Nd$_{5}$Fe$_{2}$B$_{6}$ in R$\bar{3}$m by r2SCAN (remark: metallic, and in good metals electrons carry most of the heat) → bulk over shear modulus 1.26, longitudinal sound speed 4.76 km/s, transverse sound speed 2.95 km/s, mean sound speed 3.26 km/s, Debye temperature 381 K, minimum lattice thermal conductivity 0.92 W/(m K)
titanium orthosilicate in I4$_{1}$/a, under uniaxial strain of +3% in the [110] direction by PBEsol → energy relative to the unstrained cell 6.142 meV/atom, uniaxial stress, positive in tension 7.510 GPa
cubic perovskite thallium manganese trifluoride by PBEsol+DMFT → largest lasting moment of a d shell in the paramagnet 4.906 μB, largest instantaneous moment of a d shell 4.915 μB
PdTe in R-3m by r2SCAN+rVV10 → field gradient Vzz (Pd) 0.54 ×10²¹ V/m², field gradient's asymmetry (Pd) 0.00, quadrupole coupling size (Pd) 8.65 MHz, highest NQR line (Pd) 2.59 MHz, field gradient Vzz (Te) -3.78 ×10²¹ V/m², field gradient's asymmetry (Te) 0.00
La$_{2}$O$_{2}$(SeO$_{3}$) in Pc by r2SCAN → energy above hull 8 meV/atom, cohesive energy 5.82 eV/atom, density 5.35 g/cm³
Ca2In2O5 in Pnma by HSE06 → computed least direct gap 2.68 eV
CaMgSn$_{2}$P$_{4}$O$_{16}$ in C2/m by PBEsol → onset of strong absorption (10 per μm) 4.676 eV, reflectance at 589 nm 8.376 %, refractive index at 589 nm 1.815, extinction coefficient at 589 nm 0.000, refractive index at 193 nm 1.888, extinction coefficient at 193 nm 0.227
AgMgPdF$_{6}$ in C2/c by r2SCAN → volume 13.9 Å³/atom
RbMoH$_{2}$Cl$_{8}$ in P$\bar{1}$ by r2SCAN+U+rVV10 → nearest neighbours (H–Cl) 1.30 Å, nearest neighbours (Mo–Cl) 2.33 Å, nearest neighbours (Rb–Cl) 3.25 Å
CaV$_{0.5}$Sn$_{0.5}$O$_{3}$ in Pnma, disordered solid solution by r2SCAN+U → mean sizes of spin moments in atomic spheres (V) 0.78 μB
Au$_{2}$ZnIn in Pmmn by r2SCAN → states at the Fermi level per eV per atom of its element (Au 5d) 0.090, states at the Fermi level per eV per atom of its element (Zn 3d) 0.005, states at the Fermi level per eV per atom of its element (In 5s) 0.11, states at the Fermi level per eV per atom of its element (In 5p) 0.48
Ba$_{3}$Hf$_{2}$ZrP$_{6}$ in C2/m by HSE06 → volume 24.6 Å³/atom